| Formula | Symmetry | Method | CBM effective mass [m_e] |
|---|---|---|---|
| SrPbSn₂O₆ (strontium lead tin oxide) | Imm2 | DFT (PBEsol) | 0.59 |